First-principles data

crystal & space group & functional & remark & result \\
\hline
Hg₃BeS₄ & R3m, rhombohedral & PET-OMAD-S (machine-learned potential) & - & volume of the conventional unit cell (hexagonal axes, Z = 3) 534.1 Å³; volume per atom 22.25 Å³ \\
Mn₃ZnN & Pm3̄m, cubic & PET-OMat-S (machine-learned potential) & - & cell volume V (Z = 1) 54.81 Å³ \\
TiMo & Cmmm, orthorhombic & PBEsol & - & unit-cell volume 61.52 Å³; number of formula units Z 2 \\
MgLaScCd & F4̄3m, cubic & r2SCAN & - & conventional cell volume 427.8 Å³; number of formula units Z 4 \\
Rb₂SnH₅F & I4mm, tetragonal & r2SCAN & - & conventional cell volume 315.2 Å³; number of formula units Z 2 \\
TiRhPtAl & I4̄m2, tetragonal & r2SCAN & - & cell volume 115.7 Å³; number of formula units Z 2 \\
Ca₃AsI₃ & Pm3̄m, cubic & HSE06+D3 & - & unit-cell volume 227.9 Å³; number of formula units Z 1 \\
Ga₂Al₃AsSb₄ & Cm, monoclinic & r2SCAN & - & conventional cell volume 558.9 Å³; number of formula units Z 2 \\
Sn₂HfSiO₈ & R3m, rhombohedral & PET-MAD-S 1.6 (machine-learned potential) & - & conventional cell volume (hexagonal axes, 36 atoms) 914.1 Å³ \\
CsRbAgIn₃Te₆ & C2/c, monoclinic & r2SCAN & - & volume of the conventional unit cell (Z = 8) 3859 Å³ \\
YZrCu2 & Fm-3m & HSE06 & doubtful & volume of the conventional unit cell 309.3 Å³; number of formula units Z 4; volume per atom 19.33 Å³ \\
ZrPd₂RuSi₄ & Pm, monoclinic & MACE-MPA-0 (machine-learned potential) & - & unit cell volume (8 atoms) 124.1 Å³ \\
NaV₂F₆ & P4₂/mnm, tetragonal & r2SCAN+U & - & unit cell volume (Z = 2) 222.3 Å³; volume per atom 12.35 Å³ \\
Co₃Ni₈ & C2/m, monoclinic & PET-OMat-S (machine-learned potential) & - & volume of the unit cell 237.3 Å³; number of formula units Z 2 \\
Cu2InGaW4O16 & C2 & MACE-MPA-0 (machine-learned potential) & - & unit cell volume 569.8 Å³; number of formula units Z 2 \\
Lu₂Cu₂S₂TeSe & Cm, monoclinic & MACE-MPA-0 (machine-learned potential) & - & unit cell volume 364.3 Å³; number of formula units Z 2 \\